Simulation summary

1. MgCd4S2Se3 (R3m): Hartree-Fock unit cell volume (hexagonal axes) 868.3 Å³, number of atoms in the cell 30
2. Sc4Pt5 (P63/mcm): r2SCAN volume of the unit cell (Z = 2) 315.0 Å³
3. CaNi6InN2 (Fm-3m): r2SCAN volume of the unit cell 463.2 Å³, number of atoms in the cell 40
4. MnAl2 (P6/mmm): HSE06 (remark: not the ground state) unit cell volume (Z = 1) 49.45 Å³
5. C6H12S2 (P-1): r2SCAN+D3(BJ)-ATM unit cell volume 401.3 Å³, number of formula units Z 2
6. NaIrS2 (P-3m1): PET-OMat-S+D3(BJ) (machine-learned potential) unit cell volume (Z = 1) 70.36 Å³
7. AgLiCdSiSe2S2 (P1): PET-OMAD-S+D3(BJ) (machine-learned potential) unit cell volume 171.4 Å³, number of atoms in the cell 8
8. KLiZnS2 (I-4m2): r2SCAN unit-cell volume (10 atoms) 204.7 Å³, volume per atom 20.47 Å³